DFT results

We ran HSE06 with spin–orbit coupling on hole carriers in silver zinc indium sulfide (AgZn₃InS₅) in P1 and found that its Seebeck coefficient S at T = 300 K and doping concentration 1e+18 cm⁻³ is 532 μV/K, its Seebeck coefficient S at T = 300 K and doping concentration 1e+19 cm⁻³ is 337 μV/K, its Seebeck coefficient S at T = 300 K and doping concentration 1e+20 cm⁻³ is 168 μV/K and its Seebeck coefficient S at T = 300 K and doping concentration 1e+21 cm⁻³ is 66 μV/K.
We ran HSE06 with spin–orbit coupling on free carriers (electrons) in GaSiS₃ in P3̄1m and found that its Seebeck coefficient S at T = 300 K and doping concentration 1e+18 cm⁻³ is -544 μV/K, its Seebeck coefficient S at T = 300 K and doping concentration 1e+19 cm⁻³ is -347 μV/K, its Seebeck coefficient S at T = 300 K and doping concentration 1e+20 cm⁻³ is -162 μV/K and its Seebeck coefficient S at T = 300 K and doping concentration 1e+21 cm⁻³ is -44 μV/K.
We ran HSE06 with spin–orbit coupling on hole carriers in bismuth indium tantalum oxide (BiInTa₂O₈) in P1̄ (remark: The holes are so heavy that they may hop rather than move in bands, which the calculation assumes) and found that its Seebeck coefficient S at T = 300 K and doping concentration 1e+18 cm⁻³ is 742 μV/K, its Seebeck coefficient S at T = 300 K and doping concentration 1e+19 cm⁻³ is 544 μV/K, its Seebeck coefficient S at T = 300 K and doping concentration 1e+20 cm⁻³ is 346 μV/K and its Seebeck coefficient S at T = 300 K and doping concentration 1e+21 cm⁻³ is 146 μV/K.
When hole carriers in erbium aluminum carbide (Er₃AlC) in Pm3̄m is calculated with HSE06 hybrid DFT, the Seebeck coefficient S at T = 300 K and doping concentration 1e+18 cm⁻³ is -29 μV/K, the Seebeck coefficient S at T = 300 K and doping concentration 1e+19 cm⁻³ is -28 μV/K, the Seebeck coefficient S at T = 300 K and doping concentration 1e+20 cm⁻³ is -12 μV/K and the Seebeck coefficient S at T = 300 K and doping concentration 1e+21 cm⁻³ is 35 μV/K.
When hole carriers in silver aluminum oxide (AgAlO₂) in Pna2₁ is calculated with HSE06 with spin–orbit coupling, the Seebeck coefficient S at T = 300 K and doping concentration 1e+18 cm⁻³ is 680 μV/K, the Seebeck coefficient S at T = 300 K and doping concentration 1e+19 cm⁻³ is 483 μV/K, the Seebeck coefficient S at T = 300 K and doping concentration 1e+20 cm⁻³ is 291 μV/K and the Seebeck coefficient S at T = 300 K and doping concentration 1e+21 cm⁻³ is 130 μV/K.
We ran r²SCAN with spin–orbit coupling on hole carriers in wurtzite InAs in P6₃mc (remark: The undoped crystal's own electrons and holes change the coefficient by 10 μV/K or more up to 10¹⁸ per cm³ at 300 K, up to 10¹⁹ at 600 K and up to 10¹⁹ at 900 K, and the second set's often at heavier doping and lower temperature too. Those values, of which some even have their sign reversed, hang on the gap, and on giving electrons and holes the same relaxation time. r2SCAN usually makes a gap too narrow. HSE06 gives these bands a gap of 0.36 eV) and found that its Seebeck coefficient S at T = 300 K and doping concentration 1e+18 cm⁻³ is 287 μV/K, its Seebeck coefficient S at T = 300 K and doping concentration 1e+19 cm⁻³ is 225 μV/K, its Seebeck coefficient S at T = 300 K and doping concentration 1e+20 cm⁻³ is 100 μV/K and its Seebeck coefficient S at T = 300 K and doping concentration 1e+21 cm⁻³ is 38 μV/K.
When hole carriers in YP₃O₉ in Cc is calculated with r²SCAN with spin–orbit coupling (remark: The holes are so heavy that they may hop rather than move in bands, which the calculation assumes), the Seebeck coefficient S at T = 300 K and doping concentration 1e+18 cm⁻³ is 740 μV/K, the Seebeck coefficient S at T = 300 K and doping concentration 1e+19 cm⁻³ is 542 μV/K, the Seebeck coefficient S at T = 300 K and doping concentration 1e+20 cm⁻³ is 344 μV/K and the Seebeck coefficient S at T = 300 K and doping concentration 1e+21 cm⁻³ is 147 μV/K.
We ran HSE06 with spin–orbit coupling on hole carriers in strontium calcium molybdenum oxide (SrCaMo₂O₈) in I4̄m2 (remark: The holes are so heavy that they may hop rather than move in bands, which the calculation assumes) and found that its Seebeck coefficient S at T = 300 K and doping concentration 1e+18 cm⁻³ is 805 μV/K, its Seebeck coefficient S at T = 300 K and doping concentration 1e+19 cm⁻³ is 607 μV/K, its Seebeck coefficient S at T = 300 K and doping concentration 1e+20 cm⁻³ is 409 μV/K and its Seebeck coefficient S at T = 300 K and doping concentration 1e+21 cm⁻³ is 216 μV/K.
We ran r²SCAN with spin–orbit coupling on holes in Mg2GeO4 in Pnma and found that its Seebeck coefficient S at T = 300 K and doping concentration 1e+18 cm⁻³ is 654 μV/K, its Seebeck coefficient S at T = 300 K and doping concentration 1e+19 cm⁻³ is 457 μV/K, its Seebeck coefficient S at T = 300 K and doping concentration 1e+20 cm⁻³ is 267 μV/K and its Seebeck coefficient S at T = 300 K and doping concentration 1e+21 cm⁻³ is 112 μV/K.
When free carriers (electrons) in strontium silver sulfide (SrAg₂S₂) in P3̄m1 is calculated with HSE06 with spin–orbit coupling, the Seebeck coefficient S at T = 300 K and doping concentration 1e+18 cm⁻³ is -295 μV/K, the Seebeck coefficient S at T = 300 K and doping concentration 1e+19 cm⁻³ is -122 μV/K and the Seebeck coefficient S at T = 300 K and doping concentration 1e+20 cm⁻³ is -33 μV/K.
When free carriers (electrons) in Ca₄Sb₂S in I4̄2d is calculated with HSE06 with spin–orbit coupling, the Seebeck coefficient S at T = 300 K and doping concentration 1e+18 cm⁻³ is -474 μV/K, the Seebeck coefficient S at T = 300 K and doping concentration 1e+19 cm⁻³ is -284 μV/K, the Seebeck coefficient S at T = 300 K and doping concentration 1e+20 cm⁻³ is -143 μV/K and the Seebeck coefficient S at T = 300 K and doping concentration 1e+21 cm⁻³ is -87 μV/K.
We ran r²SCAN with spin–orbit coupling on free carriers (electrons) in hexagonal LaBr₃ in P6₃/m (remark: The electrons are so heavy that they may hop rather than move in bands, which the calculation assumes) and found that its Seebeck coefficient S at T = 300 K and doping concentration 1e+18 cm⁻³ is -860 μV/K, its Seebeck coefficient S at T = 300 K and doping concentration 1e+19 cm⁻³ is -661 μV/K, its Seebeck coefficient S at T = 300 K and doping concentration 1e+20 cm⁻³ is -463 μV/K and its Seebeck coefficient S at T = 300 K and doping concentration 1e+21 cm⁻³ is -264 μV/K.
When holes in La3Ga4Cl in I4/mcm is calculated with HSE06 with spin–orbit coupling, the Seebeck coefficient S at T = 300 K and doping concentration 1e+18 cm⁻³ is -4 μV/K, the Seebeck coefficient S at T = 300 K and doping concentration 1e+19 cm⁻³ is -4 μV/K, the Seebeck coefficient S at T = 300 K and doping concentration 1e+20 cm⁻³ is -4 μV/K and the Seebeck coefficient S at T = 300 K and doping concentration 1e+21 cm⁻³ is -2 μV/K.
When free carriers (electrons) in zinc gallium telluride (ZnGa₂Te₄) in P4̄2m is calculated with HSE06 with spin–orbit coupling, the Seebeck coefficient S at T = 300 K and doping concentration 1e+18 cm⁻³ is -359 μV/K, the Seebeck coefficient S at T = 300 K and doping concentration 1e+19 cm⁻³ is -193 μV/K and the Seebeck coefficient S at T = 300 K and doping concentration 1e+20 cm⁻³ is -80 μV/K.
When free carriers (electrons) in Cu₄CdZnSn₂S₈ in P4̄2m is calculated with HSE06 with spin–orbit coupling, the Seebeck coefficient S at T = 300 K and doping concentration 1e+18 cm⁻³ is -264 μV/K, the Seebeck coefficient S at T = 300 K and doping concentration 1e+19 cm⁻³ is -102 μV/K and the Seebeck coefficient S at T = 300 K and doping concentration 1e+20 cm⁻³ is -29 μV/K.
When hole carriers in tetragonal BaSnF₄ is calculated with r²SCAN with spin–orbit coupling, the Seebeck coefficient S at T = 300 K and doping concentration 1e+18 cm⁻³ is 736 μV/K, the Seebeck coefficient S at T = 300 K and doping concentration 1e+19 cm⁻³ is 538 μV/K, the Seebeck coefficient S at T = 300 K and doping concentration 1e+20 cm⁻³ is 340 μV/K and the Seebeck coefficient S at T = 300 K and doping concentration 1e+21 cm⁻³ is 147 μV/K.
We ran HSE06 with spin–orbit coupling on electrons in Cs2TeOF4 in Cmcm and found that its Seebeck coefficient S at T = 300 K and doping concentration 1e+18 cm⁻³ is -684 μV/K, its Seebeck coefficient S at T = 300 K and doping concentration 1e+19 cm⁻³ is -486 μV/K, its Seebeck coefficient S at T = 300 K and doping concentration 1e+20 cm⁻³ is -290 μV/K and its Seebeck coefficient S at T = 300 K and doping concentration 1e+21 cm⁻³ is -114 μV/K.
When free carriers (electrons) in zinc tin fluoride (Zn₂SnF₆) in P3̄1m is calculated with HSE06 with spin–orbit coupling, the Seebeck coefficient S at T = 300 K and doping concentration 1e+18 cm⁻³ is -418 μV/K, the Seebeck coefficient S at T = 300 K and doping concentration 1e+19 cm⁻³ is -226 μV/K and the Seebeck coefficient S at T = 300 K and doping concentration 1e+20 cm⁻³ is -76 μV/K.
When free carriers (electrons) in BaHf(BO₃)₂ in R3̄c is calculated with r²SCAN with spin–orbit coupling, the Seebeck coefficient S at T = 300 K and doping concentration 1e+18 cm⁻³ is -532 μV/K, the Seebeck coefficient S at T = 300 K and doping concentration 1e+19 cm⁻³ is -335 μV/K, the Seebeck coefficient S at T = 300 K and doping concentration 1e+20 cm⁻³ is -148 μV/K and the Seebeck coefficient S at T = 300 K and doping concentration 1e+21 cm⁻³ is -39 μV/K.
When hole carriers in Ba₂Se₃S in P1 is calculated with HSE06 with spin–orbit coupling, the Seebeck coefficient S at T = 300 K and doping concentration 1e+18 cm⁻³ is 578 μV/K, the Seebeck coefficient S at T = 300 K and doping concentration 1e+19 cm⁻³ is 381 μV/K, the Seebeck coefficient S at T = 300 K and doping concentration 1e+20 cm⁻³ is 190 μV/K and the Seebeck coefficient S at T = 300 K and doping concentration 1e+21 cm⁻³ is 41 μV/K.
We ran HSE06 with spin–orbit coupling on holes in KSbP2S6 in P21 and found that its Seebeck coefficient S at T = 300 K and doping concentration 1e+18 cm⁻³ is 577 μV/K, its Seebeck coefficient S at T = 300 K and doping concentration 1e+19 cm⁻³ is 381 μV/K, its Seebeck coefficient S at T = 300 K and doping concentration 1e+20 cm⁻³ is 203 μV/K and its Seebeck coefficient S at T = 300 K and doping concentration 1e+21 cm⁻³ is 101 μV/K.
When electrons in PbGaO(BO3) in Pnma is calculated with r²SCAN with spin–orbit coupling, the Seebeck coefficient S at T = 300 K and doping concentration 1e+18 cm⁻³ is -630 μV/K, the Seebeck coefficient S at T = 300 K and doping concentration 1e+19 cm⁻³ is -432 μV/K, the Seebeck coefficient S at T = 300 K and doping concentration 1e+20 cm⁻³ is -238 μV/K and the Seebeck coefficient S at T = 300 K and doping concentration 1e+21 cm⁻³ is -72 μV/K.
We ran r²SCAN with spin–orbit coupling on free carriers (electrons) in Cd₂SeS in P3m1 and found that its Seebeck coefficient S at T = 300 K and doping concentration 1e+18 cm⁻³ is -238 μV/K, its Seebeck coefficient S at T = 300 K and doping concentration 1e+19 cm⁻³ is -85 μV/K and its Seebeck coefficient S at T = 300 K and doping concentration 1e+20 cm⁻³ is -24 μV/K.
We ran HSE06 with spin–orbit coupling on free carriers (electrons) in chalcopyrite InGaP₂ in I4̄2d and found that its Seebeck coefficient S at T = 300 K and doping concentration 1e+18 cm⁻³ is -215 μV/K, its Seebeck coefficient S at T = 300 K and doping concentration 1e+19 cm⁻³ is -73 μV/K and its Seebeck coefficient S at T = 300 K and doping concentration 1e+20 cm⁻³ is -91 μV/K.
When free carriers (electrons) in strontium vanadium oxide (SrV₂O₆) in Pnma is calculated with HSE06 with spin–orbit coupling (remark: The electrons are so heavy that they may hop rather than move in bands, which the calculation assumes), the Seebeck coefficient S at T = 300 K and doping concentration 1e+18 cm⁻³ is -832 μV/K, the Seebeck coefficient S at T = 300 K and doping concentration 1e+19 cm⁻³ is -634 μV/K, the Seebeck coefficient S at T = 300 K and doping concentration 1e+20 cm⁻³ is -436 μV/K and the Seebeck coefficient S at T = 300 K and doping concentration 1e+21 cm⁻³ is -242 μV/K.
We ran r²SCAN with spin–orbit coupling on free carriers (electrons) in strontium chromium oxide (Sr₂CrO₅) in C2/m (remark: The undoped crystal's own electrons and holes change the coefficient by 10 μV/K or more up to 10¹⁸ per cm³ at 600 K and up to 10¹⁹ at 900 K, and the second set's often at heavier doping and lower temperature too. Those values, of which some even have their sign reversed, hang on the gap, and on giving electrons and holes the same relaxation time. r2SCAN usually makes a gap too narrow. HSE06 gives these bands a gap of 2.13 eV; The electrons are so heavy that they may hop rather than move in bands, which the calculation assumes) and found that its Seebeck coefficient S at T = 300 K and doping concentration 1e+18 cm⁻³ is -799 μV/K, its Seebeck coefficient S at T = 300 K and doping concentration 1e+19 cm⁻³ is -601 μV/K, its Seebeck coefficient S at T = 300 K and doping concentration 1e+20 cm⁻³ is -403 μV/K and its Seebeck coefficient S at T = 300 K and doping concentration 1e+21 cm⁻³ is -207 μV/K.
We ran r²SCAN with spin–orbit coupling on hole carriers in GaSiO₃ in P3̄1m and found that its Seebeck coefficient S at T = 300 K and doping concentration 1e+18 cm⁻³ is 476 μV/K, its Seebeck coefficient S at T = 300 K and doping concentration 1e+19 cm⁻³ is 282 μV/K, its Seebeck coefficient S at T = 300 K and doping concentration 1e+20 cm⁻³ is 113 μV/K and its Seebeck coefficient S at T = 300 K and doping concentration 1e+21 cm⁻³ is 51 μV/K.
When free carriers (electrons) in InSiTe in R3̄m is calculated with r²SCAN with spin–orbit coupling (remark: The undoped crystal's own electrons and holes change the coefficient by 10 μV/K or more up to 10¹⁸ per cm³ at 600 K and up to 10¹⁹ at 900 K, and the second set's often at heavier doping and lower temperature too. Those values hang on the gap, and on giving electrons and holes the same relaxation time. r2SCAN usually makes a gap too narrow. HSE06 gives these bands a gap of 0.78 eV), the Seebeck coefficient S at T = 300 K and doping concentration 1e+18 cm⁻³ is -372 μV/K, the Seebeck coefficient S at T = 300 K and doping concentration 1e+19 cm⁻³ is -187 μV/K, the Seebeck coefficient S at T = 300 K and doping concentration 1e+20 cm⁻³ is -109 μV/K and the Seebeck coefficient S at T = 300 K and doping concentration 1e+21 cm⁻³ is -32 μV/K.
We ran HSE06 with spin–orbit coupling on hole carriers in cristobalite-type BAsO₄ in I4̄ and found that its Seebeck coefficient S at T = 300 K and doping concentration 1e+18 cm⁻³ is 753 μV/K, its Seebeck coefficient S at T = 300 K and doping concentration 1e+19 cm⁻³ is 555 μV/K, its Seebeck coefficient S at T = 300 K and doping concentration 1e+20 cm⁻³ is 359 μV/K and its Seebeck coefficient S at T = 300 K and doping concentration 1e+21 cm⁻³ is 182 μV/K.
When free carriers (electrons) in InGeS₃ in C2/m is calculated with r²SCAN with spin–orbit coupling (remark: The undoped crystal's own electrons and holes change the coefficient by 10 μV/K or more up to 10¹⁸ per cm³ at 900 K, and the second set's often at heavier doping and lower temperature too. Those values hang on the gap, and on giving electrons and holes the same relaxation time. r2SCAN usually makes a gap too narrow. HSE06 gives these bands a gap of 1.41 eV), the Seebeck coefficient S at T = 300 K and doping concentration 1e+18 cm⁻³ is -450 μV/K, the Seebeck coefficient S at T = 300 K and doping concentration 1e+19 cm⁻³ is -258 μV/K, the Seebeck coefficient S at T = 300 K and doping concentration 1e+20 cm⁻³ is -109 μV/K and the Seebeck coefficient S at T = 300 K and doping concentration 1e+21 cm⁻³ is -19 μV/K.
When free carriers (electrons) in tin tungsten oxide (SnWO₄) in Pnna is calculated with HSE06 with spin–orbit coupling, the Seebeck coefficient S at T = 300 K and doping concentration 1e+18 cm⁻³ is -609 μV/K, the Seebeck coefficient S at T = 300 K and doping concentration 1e+19 cm⁻³ is -411 μV/K, the Seebeck coefficient S at T = 300 K and doping concentration 1e+20 cm⁻³ is -215 μV/K and the Seebeck coefficient S at T = 300 K and doping concentration 1e+21 cm⁻³ is -60 μV/K.
When electrons in ScAlF6 in Fm-3m is calculated with HSE06 with spin–orbit coupling (remark: The electrons are so heavy that they may hop rather than move in bands, which the calculation assumes), the Seebeck coefficient S at T = 300 K and doping concentration 1e+18 cm⁻³ is -871 μV/K, the Seebeck coefficient S at T = 300 K and doping concentration 1e+19 cm⁻³ is -673 μV/K, the Seebeck coefficient S at T = 300 K and doping concentration 1e+20 cm⁻³ is -474 μV/K and the Seebeck coefficient S at T = 300 K and doping concentration 1e+21 cm⁻³ is -276 μV/K.